Simulation summary

Formula	Symmetry	Method	one-shot GW bandgap correction ΔEg on top of HSE06 [eV]
ordered PtSe0.25S0.75	#115	derived from G0W0 from HSE06	0.14